{"compound": "In4S5Se", "space_group": "C2, #5", "system": "external pressure of 1 GPa", "method": "GGA-PBE", "remark": "doubtful: the gap is so narrow that the bands may be crossed or inverted", "computed smallest direct gap [eV]": 0.231}
{"compound": "Na2Hf2Bi2O", "space_group": "I4/mmm", "method": "r²SCAN", "density [g/cm³]": 8.48, "cohesive energy [eV/atom]": 4.29, "states at Fermi level [per eV per atom]": 0.43}
{"compound": "Pt2PdBa2B2", "space_group": "Cmcm, #63", "method": "r²SCAN", "bulk modulus [GPa]": 104}
{"compound": "TaTiTlSe4", "space_group": "P3m1, #156", "method": "r²SCAN", "density [g/cm³]": 7.68, "cohesive energy [eV/atom]": 4.54, "states at Fermi level [per eV per atom]": 0.41}